compound	space group	case	method	remark	result
P4/mmm FePd(100) on F-43m BP(110)	-	-	r2SCAN+rVV10 with HSE06 band edges	this method failed a lab check: a barrier's change between two metals on one substrate	E_c − E_F at the interface 1.17 eV; E_F − E_v at the interface 0.782 eV
In₅AuBa	No. 123	-	DFT (r2SCAN)	-	electron occupation of the 5p subshell per indium atom 2.0; In 5p-band center vs. E_F (occupied states) -2.87 eV
SrY2Zn6	P6/mmm	-	DFT (r2SCAN)	-	E_f -0.34 eV atom⁻¹
In₂Rb₃Sb₃	No. 63	-	r2SCAN+rVV10	-	net magnetization 0.00 μ_B/atom
Ni(VO)2(PO4)2·4H2O	I4/m	at 300 K	r2SCAN+U	-	cubic anharmonic force as a percentage of the harmonic force at classical thermal displacements 16
ordered ZnSe₀.₂Te₀.₈	No. 119	-	DFT-PBEsol	-	shear modulus (VRH average) 24.79 GPa; Hill Young's modulus E_H 64.31 GPa; elastic stiffness c11 91.99 GPa; elastic stiffness c12 24.86 GPa; elastic stiffness c13 42.04 GPa
CuSr	No. 194	-	r2SCAN+rVV10	-	exfoliation energy (E_exf) 46.8 meV Å⁻²; exfoliation energy 185 meV atom⁻¹; density of states D(E_F) of the free-standing layer 0.65 per eV per atom; work function of the layer 3.00 eV; monolayer thickness excluding van der Waals radii 3.92 angstrom
ScAl3C3	P63/mmc	holes	HSE06+SOC	-	Seebeck coefficient (1e+18 cm⁻³ doping, 900 K) 220 μV/K; Seebeck coefficient (1e+19 cm⁻³ doping, 900 K) 352 μV/K; Seebeck coefficient (1e+20 cm⁻³ doping, 900 K) 175 μV/K
GaSbO₄	No. 65	-	DFT (r2SCAN)	-	electron occupation of the 5p subshell per antimony atom 1.1; occupied Sb 5p band center relative to the valence band maximum -5.02 eV; electron occupation of the 2p subshell per oxygen atom 5.0; occupied O 2p band center relative to the valence band maximum -2.82 eV
AgNaCsAs	No. 11	-	r2SCAN+rVV10	-	hole effective mass along [100] 1.1 mₑ; m_h* along b 2.2 mₑ; effective hole mass along the ab-plane normal 11 mₑ
alpha-quartz SiO2	P3221	C on O's site next to interstitial F	PBE0	C_O–F_i(-3) can rearrange into a lower defect; C_O–F_i(-3) may not be converged; C_O–F_i can rearrange into a lower defect	charge-state transition level (−/3−) referenced to the VBM 6.67 eV
Al₅IrSc₆	No. 65	-	DFT (r2SCAN)	metallic, and in good metals electrons carry most of the heat	K/G 2.06; longitudinal speed of sound 5.86 km s⁻¹; shear-wave speed c_s 3.18 km s⁻¹; average elastic wave velocity v_m 3.55 km s⁻¹; Debye temperature 398 K; minimum phonon thermal conductivity 0.97 W/m-K
Cu8Zn2Ga	Immm	-	DFT (r2SCAN)	-	copper 3d density of states at the Fermi energy per eV per copper atom 0.11; zinc 3d density of states at the Fermi energy per eV per zinc atom 0.008; gallium 4s density of states at the Fermi energy per eV per gallium atom 0.098; gallium 4p density of states at the Fermi energy per eV per gallium atom 0.54
anti-bixbyite Mg₃P₂	-	P interstitial	DD-RSH-CAM	further charges may be stable	charge-state transition level (3+/0) referenced to the VBM 0.94 eV; charge-state transition level (3+/0) under the CBM 1.64 eV; charge-state transition level (0/−) referenced to the VBM 1.67 eV; charge-state transition level (0/−) under the CBM 0.91 eV
La3Au2Zn2Ge4	Immm	-	DFT (r2SCAN)	-	mean atomic volume 22.1 Å^3/atom
W₂U₂C₃	No. 12	-	DFT (r2SCAN)	-	C 2p-band center vs. E_F (occupied states) -3.91 eV
K2YSbSe4	P2/m	-	r2SCAN+SOC	-	valence-band spin splitting Δ_v 0.00 meV; VB spin-splitting coefficient α 0.00 eV Å; conduction band spin-splitting energy 0.00 meV; SOC-induced spin-splitting parameter α (conduction band) 0.00 eV Å
SnMgK₂Te₄	No. 121	-	r2SCAN+rVV10	-	vib. free energy (50 K) 19 meV atom⁻¹; vib. free energy (100 K) 12 meV atom⁻¹; vib. free energy (200 K) -17 meV atom⁻¹; vib. free energy (298 K) -58 meV atom⁻¹; vib. free energy (600 K) -227 meV atom⁻¹; vib. free energy (1000 K) -511 meV atom⁻¹
C17H14AgClN2O5	P21/m	-	r2SCAN+rVV10	-	electron DOS effective mass 3.2 mₑ; CB effective density of states at 300 K 1.4e+20 per cm³; ΔE to next CB 0.00 eV; hole effective mass m_h* 2.7 mₑ; hole DOS mass m_dh 6.7 mₑ; 300 K effective density of valence-band states N_V 4.4e+20 per cm³
MoW₂Se₆	No. 156	-	r2SCAN and r2SCAN+rVV10	-	maximum Pockels coefficient r_max 0.14 pm/V; maximum electro-optic figure of merit n³r 1.85 pm/V; maximum electro-optic figure of merit n³r/ε (ε along the field) 0.33 pm/V
Mg14MnSn	Amm2	-	DFT (r2SCAN)	-	modulus of rigidity (G) 24.6 GPa; Young modulus 61.7 GPa; Poisson ratio (ν) 0.26; calculated density 2.43 g/cm³; bulk modulus 42.2 GPa; A^U 0.08
rubicline (AlRbSi₃O₈)	-	-	r2SCAN+rVV10	-	compression modulus 64 GPa
Co2Pt	C2/m	-	DFT (r2SCAN)	-	plasma frequency 5.88 eV; Fermi velocity v_F (rms) 4.73 ×10⁵ m/s; ρ_0 × λ 9.18 ×10⁻¹⁶ Ω m²; minimum unscreened plasma frequency 5.74 eV; ω_p,max 6.14 eV; ρ_0λ along the best axis 8.57 ×10⁻¹⁶ Ω m²
HfMg₂O₄	No. 12	vacant Mg site, Δμ at the growth limit of lowest defect ΔH_f	r2SCAN with HSE06 band edges	-	E_f(q = +3, E_F = E_VBM) 1.77 eV; E_f(q = +2, E_F = E_VBM) 2.41 eV; E_f(q = -1, E_F = E_VBM) 4.92 eV; E_f(q = -2, E_F = E_VBM) 6.89 eV